{"compound": "ZnTeO4", "space_group": "C2/c, No. 15", "method": "r²SCAN", "energy above hull (E_hull) [meV per atom]": 86, "cohesive energy (E_coh) [eV per atom]": 3.69, "mass per unit volume [g/cm³]": 5.35, "DFT+SOC formation energy [eV per atom]": -1.157}
{"compound": "LiNbO3-type magnesium titanium trioxide", "space_group": "R3c, No. 161", "method": "r²SCAN", "energy above hull (E_hull) [meV per atom]": 21, "cohesive energy (E_coh) [eV per atom]": 6.20, "mass per unit volume [g/cm³]": 3.92, "measured": "MgTiO3 (R-3): density = 4 g/cm³"}
{"compound": "barium divanadate (Ba2V2O7)", "space_group": "P-1, No. 2", "method": "r²SCAN", "energy above hull (E_hull) [meV per atom]": 0.0, "cohesive energy (E_coh) [eV per atom]": 6.08, "mass per unit volume [g/cm³]": 4.50}
{"compound": "Ag(BF4)3", "space_group": "R3c, No. 161", "method": "r²SCAN", "energy above hull (E_hull) [meV per atom]": 55, "cohesive energy (E_coh) [eV per atom]": 4.48, "mass per unit volume [g/cm³]": 2.88}
{"compound": "NpPuTe6", "space_group": "Amm2, No. 38", "method": "r2SCAN+rVV10", "energy above hull (E_hull) [meV per atom]": 0.0, "cohesive energy (E_coh) [eV per atom]": 3.92, "mass per unit volume [g/cm³]": 8.45}
{"compound": "chromium(V) fluoride (CrF5)", "space_group": "C2/c, No. 15", "method": "r2SCAN+U+rVV10", "energy above hull (E_hull) [meV per atom]": 53, "mass per unit volume [g/cm³]": 3.43}
{"compound": "CdPdCl4", "space_group": "P2_1/c, No. 14", "method": "r2SCAN+rVV10", "energy above hull (E_hull) [meV per atom]": 38, "cohesive energy (E_coh) [eV per atom]": 2.87, "mass per unit volume [g/cm³]": 4.29}
{"compound": "magnesium metaborate (MgB2O4)", "space_group": "Pbcn, No. 60", "method": "r²SCAN", "energy above hull (E_hull) [meV per atom]": 69, "cohesive energy (E_coh) [eV per atom]": 6.33, "mass per unit volume [g/cm³]": 2.69}
{"compound": "BaAuP", "space_group": "P2_13, No. 198", "method": "r2SCAN+rVV10", "energy above hull (E_hull) [meV per atom]": 59, "cohesive energy (E_coh) [eV per atom]": 4.18, "mass per unit volume [g/cm³]": 7.94, "DFT+SOC formation energy [eV per atom]": -0.989}
{"compound": "Na3Y3TcO8", "space_group": "R-3m, No. 166", "method": "r²SCAN", "energy above hull (E_hull) [meV per atom]": 59, "cohesive energy (E_coh) [eV per atom]": 5.74, "mass per unit volume [g/cm³]": 4.44}
{"compound": "NaAc5S8", "space_group": "I-4, No. 82", "method": "r2SCAN+rVV10", "energy above hull (E_hull) [meV per atom]": 0.0, "cohesive energy (E_coh) [eV per atom]": 5.66, "mass per unit volume [g/cm³]": 6.46, "DFT+SOC formation energy [eV per atom]": -2.448}
{"compound": "AgAuSe", "space_group": "Cmcm, No. 63", "method": "r²SCAN", "energy above hull (E_hull) [meV per atom]": 22, "cohesive energy (E_coh) [eV per atom]": 3.05, "mass per unit volume [g/cm³]": 8.92, "DFT+SOC formation energy [eV per atom]": -0.097}
{"compound": "SrZnOSe", "space_group": "P2_12_12_1, No. 19", "method": "r²SCAN", "energy above hull (E_hull) [meV per atom]": 53, "cohesive energy (E_coh) [eV per atom]": 4.11, "mass per unit volume [g/cm³]": 5.07}
{"compound": "MgFeCrO4", "space_group": "P4122", "method": "r2SCAN+U", "energy above hull (E_hull) [meV per atom]": 0.0, "mass per unit volume [g/cm³]": 4.51}
{"compound": "BaPuTiO6", "space_group": "P-31c, No. 163", "method": "r2SCAN+U", "energy above hull (E_hull) [meV per atom]": 93, "mass per unit volume [g/cm³]": 6.03}
{"compound": "YCrO3", "space_group": "R-3c", "method": "r2SCAN+U", "energy above hull (E_hull) [meV per atom]": 60, "mass per unit volume [g/cm³]": 5.74, "measured": "YCrO3 (Pnma): density = 5780 kg/m³"}
{"compound": "C14H13BClF2N3O", "space_group": "P-1, No. 2", "method": "r2SCAN+rVV10", "energy above hull (E_hull) [meV per atom]": 240, "cohesive energy (E_coh) [eV per atom]": 5.08, "mass per unit volume [g/cm³]": 1.64}
{"compound": "K2AuSbCl6", "space_group": "P1", "method": "r2SCAN+rVV10", "energy above hull (E_hull) [meV per atom]": 76, "cohesive energy (E_coh) [eV per atom]": 3.02, "mass per unit volume [g/cm³]": 3.40, "DFT+SOC formation energy [eV per atom]": -1.378}
{"compound": "Sr2HgNpO6", "space_group": "C2/m", "method": "r²SCAN", "energy above hull (E_hull) [meV per atom]": 62, "cohesive energy (E_coh) [eV per atom]": 5.19, "mass per unit volume [g/cm³]": 7.59, "DFT+SOC formation energy [eV per atom]": -2.672}
{"compound": "LiAgV2O4F4", "space_group": "P2/c, No. 13", "method": "r²SCAN", "energy above hull (E_hull) [meV per atom]": 0.0, "cohesive energy (E_coh) [eV per atom]": 4.95, "mass per unit volume [g/cm³]": 4.33}
{"compound": "BaLa2Ge2S8", "space_group": "Cc, No. 9", "method": "r2SCAN+rVV10", "energy above hull (E_hull) [meV per atom]": 0.0, "cohesive energy (E_coh) [eV per atom]": 4.96, "mass per unit volume [g/cm³]": 4.05}
{"compound": "Ba4TiN4", "space_group": "P-1, No. 2", "method": "r²SCAN", "energy above hull (E_hull) [meV per atom]": 44, "cohesive energy (E_coh) [eV per atom]": 4.58, "mass per unit volume [g/cm³]": 5.68}
{"compound": "Fr2NaAlP2", "space_group": "Ibam, No. 72", "method": "r2SCAN+rVV10", "energy above hull (E_hull) [meV per atom]": 0.0, "mass per unit volume [g/cm³]": 5.19, "DFT+SOC formation energy [eV per atom]": -0.684}
{"compound": "MgBr2·4H2O", "space_group": "P2_1/c, No. 14", "method": "r2SCAN+rVV10", "energy above hull (E_hull) [meV per atom]": 0.0, "cohesive energy (E_coh) [eV per atom]": 3.58, "mass per unit volume [g/cm³]": 2.47}
{"compound": "Tl2ZrW3O12", "space_group": "C2, No. 5", "method": "r²SCAN", "energy above hull (E_hull) [meV per atom]": 3, "cohesive energy (E_coh) [eV per atom]": 6.13, "mass per unit volume [g/cm³]": 7.15, "DFT+SOC formation energy [eV per atom]": -2.329}
{"compound": "Rb3SnS3", "space_group": "C2/m, No. 12", "method": "r2SCAN+rVV10", "energy above hull (E_hull) [meV per atom]": 8, "cohesive energy (E_coh) [eV per atom]": 3.39, "mass per unit volume [g/cm³]": 3.39, "DFT+SOC formation energy [eV per atom]": -1.215}
{"compound": "ordered Cs0.5K0.5B4O6F", "space_group": "P321, No. 150", "method": "r²SCAN", "energy above hull (E_hull) [meV per atom]": 0.0, "cohesive energy (E_coh) [eV per atom]": 6.30, "mass per unit volume [g/cm³]": 2.81}
{"compound": "(VO)3(AsO4)2·2H2O", "space_group": "P-1", "method": "r2SCAN+U", "energy above hull (E_hull) [meV per atom]": 0.0, "mass per unit volume [g/cm³]": 3.66}
{"compound": "Li4CrPu3S8", "space_group": "R-3m, No. 166", "method": "r²SCAN", "energy above hull (E_hull) [meV per atom]": 56, "cohesive energy (E_coh) [eV per atom]": 4.41, "mass per unit volume [g/cm³]": 5.52, "DFT+SOC formation energy [eV per atom]": -1.700}
{"compound": "Ba3Al2P4", "space_group": "C2/c, No. 15", "method": "r2SCAN+rVV10", "energy above hull (E_hull) [meV per atom]": 12, "cohesive energy (E_coh) [eV per atom]": 4.33, "mass per unit volume [g/cm³]": 3.94, "measured": "Ba3Al2P4 (orthorhombic): density = 4.042 g/cm³ (200 K, X-ray density)"}
{"compound": "K2PO4", "space_group": "P2_1/c, No. 14", "method": "r²SCAN", "energy above hull (E_hull) [meV per atom]": 36, "cohesive energy (E_coh) [eV per atom]": 4.59, "mass per unit volume [g/cm³]": 2.64}
{"compound": "BaAlCl5", "space_group": "C2/c, No. 15", "method": "r2SCAN+rVV10", "energy above hull (E_hull) [meV per atom]": 119, "cohesive energy (E_coh) [eV per atom]": 4.04, "mass per unit volume [g/cm³]": 2.32}